Formula; Symmetry; Case; Functional; Mean lateral strain ε_lat [%]
LaCr2Si2C; P4/mmm; -0.5% uniaxial strain along [001]; r2SCAN meta-GGA; 0.078
K5AgO2Se; P4/mmm; -1% uniaxial strain along [001]; HSE06 hybrid DFT; 0.295